{"formula": "Li2ZnSi", "sg": "P63/mmc", "case": "(0001)-oriented surface, slab thickness = 4.1 Å", "xc": "DFT-PBEsol", "valence band maximum below the vacuum level [eV]": 1.98}
{"formula": "indium oxide", "sg": "Pbcn", "case": "(010)-oriented surface, slab thickness = 5.5 Å", "observed": "In2O3 (Ia-3): surface ionisation energy = 8.15 eV", "xc": "HSE06@PBE", "valence band maximum below the vacuum level [eV]": 7.56}
{"formula": "Ag2Cu(NO3)4", "sg": "P-1", "case": "(001)-oriented surface, top layer O (out of NO), then O (out of NO), a half-occupied layer of O, N (out of NO), N, 2 O, Ag, Cu, Ag, 2 O, N, NO, 4 O, NO, O, NO and O, from the bulk band edges", "xc": "DFT-r2SCAN", "valence band maximum below the vacuum level [eV]": 7.52}
{"formula": "CuInSiTe4", "sg": "I-4", "case": "(001)-oriented surface, top layer a half-occupied layer of Te, then Si, from the bulk band edges", "xc": "r2SCAN+rVV10", "valence band maximum below the vacuum level [eV]": 5.27}